{"formula": "ScHfN2", "sg": "R-3m", "xc": "GAM", "density of states within about 0.2 eV of the Fermi energy [states/eV per atom]": 0.233, "average vF [10⁵ m/s]": 8.309, "polarization-averaged intraband plasma energy [eV]": 6.520, "in-plane Drude plasma frequency [eV]": 6.480, "Drude plasma energy ħω_p along the c axis [eV]": 6.599, "direction-averaged ρλ [10⁻¹⁶ Ω m²]": 10.65}
{"formula": "Ge6H22N2O6P2", "sg": "P21/c, No. 14", "xc": "HSE06+D3(BJ)", "remark": "doubtful: it includes the strain energy of another functional's geometry", "formation energy from the elements [eV atom⁻¹]": -0.5}
{"formula": "P63/mmc YCuO2(11-20) on R3m MoS2(0001)", "xc": "r²SCAN+rVV10", "work of interfacial separation [J/m^2]": 0.50, "minimum interfacial distance [angstrom]": 2.78, "dipole potential step across the interface [eV]": -0.62}
{"formula": "titanium iron boride Ti3Fe5B2", "sg": "P4/mbm, No. 127", "xc": "DFT-r2SCAN", "mean atoms-in-molecules (AIM) charge on Ti [e]": 1.37, "mean atoms-in-molecules (AIM) charge on Fe [e]": -0.51, "mean atoms-in-molecules (AIM) charge on B [e]": -0.77}
{"formula": "intermetallic RhIr", "sg": "I41/amd, No. 141", "xc": "DFT-r2SCAN", "volume per atom [Å^3/atom]": 14}
{"formula": "intermetallic ZrRh2Zn", "sg": "P4/mmm, No. 123", "xc": "DFT-r2SCAN", "real part of the dielectric function at 633 nm": 11, "imaginary part of the dielectric constant at a wavelength of 633 nm": 27}
{"formula": "strontium uranium bromide SrUBr6", "sg": "C2/c, No. 15", "xc": "r²SCAN+rVV10", "mean atoms-in-molecules (AIM) charge on Sr [e]": 1.59, "mean atoms-in-molecules (AIM) charge on U [e]": 2.23, "mean atoms-in-molecules (AIM) charge on Br [e]": -0.64}
{"formula": "calcium palladium germanide CaPdGe", "sg": "Imm2, No. 44", "xc": "DFT-r2SCAN", "remark": "metallic, and in good metals electrons carry most of the heat", "Pugh's ratio B/G": 2.19, "longitudinal sound velocity vL [km/s]": 4.68, "transverse sound velocity [km/s]": 2.49, "Debye velocity [km/s]": 2.79, "Debye temperature θD [K]": 306, "κL,min [W/(m·K)]": 0.73}
{"formula": "intermetallic ZrMn4Al (110)", "sg": "F-43m, No. 216", "case": "terminated by half a layer of Mn, with ZrMn2Al beneath", "xc": "DFT-r2SCAN", "magnetization integrated within the sphere around each topmost Mn atom [μB]": 3.99}
{"formula": "AlTa3(PO4)6", "sg": "R3", "xc": "DFT-r2SCAN", "CBM effective mass [m₀]": 6.30}
{"formula": "half-Heusler NiSnTi", "xc": "BEEF-vdW", "calculated direct band gap [eV]": 1.15}
{"formula": "barium europium platinum oxide BaEu2PtO5", "sg": "P-4b2, No. 117", "xc": "DFT-HSE06", "calculated electronic band gap [eV]": 1.6}
{"formula": "Sr2LaMn2O7", "sg": "I4mm", "xc": "r²SCAN+U", "elastic constant C11 [GPa]": 259, "elastic constant C12 [GPa]": 85.7, "elastic constant C13 [GPa]": 110, "elastic constant C33 [GPa]": 264, "elastic constant C44 [GPa]": 86.8, "elastic constant C66 [GPa]": 91.7}
{"formula": "zinc-blende AlP", "xc": "LC-ωPBE", "calculated minimum direct band gap [eV]": 9.056, "expt.": "smallest direct gap 3.62 eV (zincblende, 298 K)"}
{"formula": "Ti4BBi2", "sg": "I4/m", "xc": "DFT-r2SCAN", "average QTAIM atomic volume of Ti [Å³]": 12.1, "average QTAIM atomic volume of B [Å³]": 13.3, "average QTAIM atomic volume of Bi [Å³]": 34.0}
{"formula": "Sn4SI6", "sg": "C2/m", "xc": "r²SCAN+rVV10", "density [g/cm^3]": 5.34, "decomposition energy (negative if stable) [meV/atom]": 4, "crystal binding energy relative to isolated atoms [eV atom⁻¹]": 2.86, "expt.": "Sn4SI6 (monoclinic): density 5.366 g/cm³ (X-ray density)"}